Computed values

Ta2NiIr in No. 139 by r2SCAN -> field gradient's asymmetry (Ta) 0.00, field gradient Vzz (Ni) -2.38 ×10²¹ V/m², field gradient's asymmetry (Ni) 0.00
ordered Hf0.5Zr0.5Au2 in No. 123 by r2SCAN -> field gradient's asymmetry (Hf) 0.00, field gradient's asymmetry (Zr) 0.00
MnGa2O4 in No. 227 by r2SCAN+U -> field gradient's asymmetry (O) 0.00, quadrupole coupling size (O) 0.875 MHz, highest NQR line (O) 0.263 MHz
TmIr3B2 in P6/mmm by r2SCAN -> field gradient's asymmetry (B) 0.00
Ag2MgGaTe4 in No. 82 by r2SCAN+rVV10 -> field gradient's asymmetry (Te) 0.40